a learned potential, harmonic, on a structure that the potential relaxed and DFT didn't predicts that gamma-ZrH (P42/mmc, no. 131) (element: H) has an ω_upper/ω_lower of the lowest phonon gap (MLIP, 1 if none) of 4.31, a zero-point vibrational energy (ZPVE) from a machine-learning interatomic potential of 132.1 meV atom⁻¹, a MLIP vibrational entropy S_vib at 298 K of 36.0 J/(mol K), a MLIP-predicted mean hydrogen phonon frequency of 1269 cm^-1 and a single-axis rms vibrational amplitude of hydrogen at 298 K with a machine learning interatomic potential of 0.132 Å. a learned potential, harmonic, on a structure that the potential relaxed and DFT didn't predicts that YSnGe (Cmcm, no. 63) (element: Sn) has an ω_upper/ω_lower of the lowest phonon gap (MLIP, 1 if none) of 1, a zero-point vibrational energy (ZPVE) from a machine-learning interatomic potential of 24.4 meV atom⁻¹, a MLIP vibrational entropy S_vib at 298 K of 115.5 J/(mol K), a MLIP-predicted mean tin phonon frequency of 109 cm^-1 and a single-axis rms vibrational amplitude of tin at 298 K with a machine learning interatomic potential of 0.092 Å. a learned potential, harmonic, on a structure that the potential relaxed and DFT didn't predicts that ScTc (Pm-3m, no. 221) has an ω_upper/ω_lower of the lowest phonon gap (MLIP, 1 if none) of 1, a zero-point vibrational energy (ZPVE) from a machine-learning interatomic potential of 28.5 meV atom⁻¹ and a MLIP vibrational entropy S_vib at 298 K of 74.4 J/(mol K). PET-OMAD, harmonic (on a structure that the potential relaxed and DFT didn't) predicts that Ti2MoH2 (I4/mmm, no. 139) (element: Mo) has an ω_upper/ω_lower of the lowest phonon gap (MLIP, 1 if none) of 3.55, a zero-point vibrational energy (ZPVE) from a machine-learning interatomic potential of 112.4 meV atom⁻¹, a MLIP vibrational entropy S_vib at 298 K of 84.0 J/(mol K), a MLIP harmonic C_V(298 K) of 74.0 J/(mol K), a MLIP-predicted mean molybdenum phonon frequency of 200 cm^-1 and a single-axis rms vibrational amplitude of molybdenum at 298 K with a machine learning interatomic potential of 0.060 Å. a learned potential, harmonic, on a structure that the potential relaxed and DFT didn't predicts that PtSiSb (P21/c, no. 14) (element: Sb) has an ω_upper/ω_lower of the lowest phonon gap (MLIP, 1 if none) of 1.26, a zero-point vibrational energy (ZPVE) from a machine-learning interatomic potential of 38.4 meV atom⁻¹, a MLIP vibrational entropy S_vib at 298 K of 89.4 J/(mol K), a MLIP-predicted mean antimony phonon frequency of 154 cm^-1 and a single-axis rms vibrational amplitude of antimony at 298 K with a machine learning interatomic potential of 0.065 Å. PET-MAD, harmonic (on a structure that the potential relaxed and DFT didn't) predicts that Cs2HgCl4 (Ama2, no. 40) has an ω_upper/ω_lower of the lowest phonon gap (MLIP, 1 if none) of 1.16, a zero-point vibrational energy (ZPVE) from a machine-learning interatomic potential of 17.9 meV atom⁻¹, a MLIP vibrational entropy S_vib at 298 K of 361.9 J/(mol K) and a MLIP harmonic C_V(298 K) of 170.1 J/(mol K). PET-MAD, harmonic, on a structure that the potential relaxed and DFT didn't predicts that Cu3RhCl6 (R3, no. 146) has an ω_upper/ω_lower of the lowest phonon gap (MLIP, 1 if none) of 1.15, a zero-point vibrational energy (ZPVE) from a machine-learning interatomic potential of 32.8 meV atom⁻¹ and a MLIP vibrational entropy S_vib at 298 K of 372 J/(mol K). a learned potential, harmonic, on a structure that the potential relaxed and DFT didn't gives Ga3Al (Cm, no. 8) an ω_upper/ω_lower of the lowest phonon gap (MLIP, 1 if none) of 1.16, a zero-point vibrational energy (ZPVE) from a machine-learning interatomic potential of 28.7 meV atom⁻¹ and a MLIP vibrational entropy S_vib at 298 K of 147.6 J/(mol K). PET-MAD, harmonic, on a structure that the potential relaxed and DFT didn't predicts that KTi4As5 (P-6m2, no. 187) has an ω_upper/ω_lower of the lowest phonon gap (MLIP, 1 if none) of 1, a zero-point vibrational energy (ZPVE) from a machine-learning interatomic potential of 33.4 meV atom⁻¹ and a MLIP vibrational entropy S_vib at 298 K of 310 J/(mol K). a learned potential, harmonic, on a structure that the potential relaxed and DFT didn't gives Ta2Sn (Pnma, no. 62) (element: Sn) an ω_upper/ω_lower of the lowest phonon gap (MLIP, 1 if none) of 1, a zero-point vibrational energy (ZPVE) from a machine-learning interatomic potential of 26.0 meV atom⁻¹, a MLIP vibrational entropy S_vib at 298 K of 109.8 J/(mol K), a MLIP-predicted mean tin phonon frequency of 158 cm^-1 and a single-axis rms vibrational amplitude of tin at 298 K with a machine learning interatomic potential of 0.062 Å. a learned potential, harmonic, on a structure that the potential relaxed and DFT didn't gives KCu4Se4 (I4/m) (element: K) an ω_upper/ω_lower of the lowest phonon gap (MLIP, 1 if none) of 1.12, a zero-point vibrational energy (ZPVE) from a machine-learning interatomic potential of 24.5 meV atom⁻¹, a MLIP vibrational entropy S_vib at 298 K of 370.8 J/(mol K), a MLIP-predicted mean potassium phonon frequency of 101 cm^-1 and a single-axis rms vibrational amplitude of potassium at 298 K with a machine learning interatomic potential of 0.162 Å. a learned potential, harmonic, on a structure that the potential relaxed and DFT didn't predicts that Ta3BTe3 (P63/m, no. 176) (element: Te) has an ω_upper/ω_lower of the lowest phonon gap (MLIP, 1 if none) of 1.04, a zero-point vibrational energy (ZPVE) from a machine-learning interatomic potential of 33.0 meV atom⁻¹, a MLIP vibrational entropy S_vib at 298 K of 247.8 J/(mol K), a MLIP-predicted mean tellurium phonon frequency of 137 cm^-1 and a single-axis rms vibrational amplitude of tellurium at 298 K with a machine learning interatomic potential of 0.075 Å. a learned potential, harmonic, on a structure that the potential relaxed and DFT didn't predicts that SrCaSi (Pnma, no. 62) (element: Sr) has an ω_upper/ω_lower of the lowest phonon gap (MLIP, 1 if none) of 1, a zero-point vibrational energy (ZPVE) from a machine-learning interatomic potential of 28.3 meV atom⁻¹, a MLIP vibrational entropy S_vib at 298 K of 107.1 J/(mol K), a MLIP-predicted mean strontium phonon frequency of 103 cm^-1 and a single-axis rms vibrational amplitude of strontium at 298 K with a machine learning interatomic potential of 0.112 Å. a learned potential, harmonic, on a structure that the potential relaxed and DFT didn't gives SCl4 (I-43m, no. 217) an ω_upper/ω_lower of the lowest phonon gap (MLIP, 1 if none) of 1.16, a zero-point vibrational energy (ZPVE) from a machine-learning interatomic potential of 36.2 meV atom⁻¹ and a MLIP vibrational entropy S_vib at 298 K of 171.0 J/(mol K). PET-MAD, harmonic (on a structure that the potential relaxed and DFT didn't) gives LiSrVO4 (I-4, no. 82) an ω_upper/ω_lower of the lowest phonon gap (MLIP, 1 if none) of 1.12, a zero-point vibrational energy (ZPVE) from a machine-learning interatomic potential of 71.0 meV atom⁻¹, a MLIP vibrational entropy S_vib at 298 K of 140.0 J/(mol K) and a MLIP harmonic C_V(298 K) of 129.5 J/(mol K). PET-OMat, harmonic, on a structure that the potential relaxed and DFT didn't predicts that LiGdIrH6 (F-43m) (element: H) has an ω_upper/ω_lower of the lowest phonon gap (MLIP, 1 if none) of 1.24, a zero-point vibrational energy (ZPVE) from a machine-learning interatomic potential of 133.0 meV atom⁻¹, a MLIP vibrational entropy S_vib at 298 K of 148.5 J/(mol K), a MLIP-predicted mean hydrogen phonon frequency of 1011 cm^-1, a mean force constant ⟨F⟩ of hydrogen calculated with a machine-learning interatomic potential of 75 N/m and a single-axis rms vibrational amplitude of hydrogen at 0 K with a machine learning interatomic potential of 0.1501 Å.